Crystal; Space group; System; Functional; Remark; Surface energy [J/m²]; measured
In3SbS6; P21/m; (001) surface; r2SCAN+rVV10; -; 0.46; -
imiterite (Ag2HgS2); P21/c; (010) surface, 3.9 Å film; HSE12s; doubtful: it includes the strain energy of another functional's geometry; 0.43; -
lanthanum chromium oxide (La5Cr5O14); C2, No. 5; (5 1 2) facet; r2SCAN+U; -; 1.32; -
BaAg2MgV2O8; P-3; (10-10) surface, ending in AgO (out of AgVO2) over VO (out of AgVO2) and O; r2SCAN; -; 0.87; -
barium palladium antimonide (BaPd2Sb2); P4/nmm, No. 129; (1 0 1) facet, top layer PdSb, then PdSb and 2 Ba; r2SCAN; -; 0.73; -
TaPd2Cu; I4/mmm; (100) surface, 7.7 Å film; PBEsol; -; 2.42; -
cobalt iron selenide (CoFe2Se4); C2/m, No. 12; (2 0 -1) facet, top layer Se, then Se and Fe; r2SCAN; -; 0.06; -
SrCaPb; Pnma; (210) surface; r2SCAN; -; 0.69; -
inverse Heusler Fe2RhGe; -; (1 1 0) facet; r2SCAN; -; 1.70; -
cobalt palladium platinum oxide (CoPdPt2O6); Cmmm, No. 65; (0 2 1) facet, top layer 2 O, then O; r2SCAN+U; -; 1.44; -
LiBH4·H2O; P21/c, No. 14; (0 1 0) facet, top layer 2 H, then O; r2SCAN+rVV10; -; 0.24; -
elpasolite K2NaFeF6; -; (2 1 0) facet; r2SCAN; -; 0.59; -
Au2Sn3 intermetallic; R-3c, No. 167; (10-11) facet, 5.9 Å film; HSEsol+SOC; doubtful: it includes the strain energy of another functional's geometry; 0.52; -
Sr4YIn5 intermetallic; P4/mmm, No. 123; (1 1 0) facet, top layer Sr4YIn5, then Sr4YIn5; r2SCAN; -; 0.66; -
Er2TeS2; Immm, No. 71; (0 1 1) facet; r2SCAN+rVV10; -; 0.55; -
cesium lead gallium bromide (Cs6Pb5GaBr18); P-1, No. 2; (0 1 0) facet; r2SCAN+rVV10; -; 0.22; -
PdCu2 intermetallic; I4/mmm, No. 139; (0 0 1) facet, 4.5 Å film; HSE06; doubtful: it includes the strain energy of another functional's geometry; 1.42; -
Cu3Ag4; I4/mmm; (107) surface; r2SCAN; -; 1.14; -
Nb2Ti3C5; C2/m; (100) surface, 8.9 Å film; HISS; doubtful: it includes the strain energy of another functional's geometry; 4.19; -
Hg5Pb intermetallic; Pmmn, No. 59; (0 3 1) facet; r2SCAN+rVV10; -; 0.51; -
barium silver phosphide (BaAg2P4); Fddd, No. 70; (1 1 3) facet; r2SCAN+rVV10; -; 0.78; -
lanthanum molybdenum nitride (LaMoN3); C2/c, No. 15; (0 1 0) facet; PBEsol; -; 0.91; -
diamond cubic Sn; -; (1 1 0) facet, top layer a half layer of Sn, then Sn; r2SCAN; -; 0.88; Sn (I41/amd): mean surface energy = 0.69 J/m²
CaCrOTe2; C2/m; (100) surface, ending in Ca over OTe; r2SCAN; -; 0.52; -